Computed values

Compound	Symmetry	Theory	Result
Cu₂Pd₃Cr	Cmmm	r2SCAN meta-GGA	distance between the nearest palladium and copper atoms 2.61 Å; distance between the nearest chromium and palladium atoms 2.64 Å
Sn₄Cu₄Sr₃	I4̄3m	r2SCAN meta-GGA	distance between the nearest copper and tin atoms 2.59 Å; distance between the nearest strontium and tin atoms 3.33 Å
Al₄Pd₃NiLa₂	P4̄m2	r2SCAN meta-GGA	distance between the nearest nickel and aluminum atoms 2.47 Å; distance between the nearest palladium and aluminum atoms 2.47 Å; distance between the nearest lanthanum and nickel atoms 3.26 Å
SnZnCu₂Se₂S₂	Fmm2	r2SCAN meta-GGA	distance between the nearest copper and sulfur atoms 2.28 Å; distance between the nearest zinc and sulfur atoms 2.36 Å; distance between the nearest copper and selenium atoms 2.43 Å; distance between the nearest tin and sulfur atoms 2.47 Å
Al₂GaZn₂	C2/m	r2SCAN meta-GGA	dNN(Zn–Zn) 2.52 Å; distance between the nearest zinc and aluminum atoms 2.62 Å; distance between the nearest gallium and aluminum atoms 2.66 Å
In3GaTe4	I-42m	r²SCAN+rVV10	distance between the nearest gallium and tellurium atoms 2.66 Å; distance between the nearest indium and tellurium atoms 2.81 Å; dNN(In–In) 3.48 Å
Ag₅KS₃	P6̄2c	r2SCAN meta-GGA	distance between the nearest silver and sulfur atoms 2.40 Å; distance between the nearest potassium and sulfur atoms 3.20 Å
Ni₂NaRb₃Cl₉	P3̄m1	r²SCAN+U+rVV10	distance between the nearest nickel and chlorine atoms 2.31 Å; distance between the nearest sodium and chlorine atoms 2.65 Å; distance between the nearest rubidium and chlorine atoms 3.44 Å
MnCaF₄	C2/c	r²SCAN+U	distance between the nearest manganese and fluorine atoms 2.05 Å; distance between the nearest calcium and fluorine atoms 2.31 Å
Fr2RbYBr6	Fm-3m	r²SCAN+rVV10	distance between the nearest yttrium and bromine atoms 2.77 Å; distance between the nearest rubidium and bromine atoms 3.18 Å; distance between the nearest francium and bromine atoms 4.21 Å
InAg₃Zr	Cmcm	r2SCAN meta-GGA	dNN(Ag–Ag) 2.83 Å; distance between the nearest silver and indium atoms 2.93 Å; distance between the nearest zirconium and silver atoms 2.93 Å
InIrLa₂	P4/mmm	r2SCAN meta-GGA	distance between the nearest lanthanum and iridium atoms 3.08 Å; distance between the nearest lanthanum and indium atoms 3.55 Å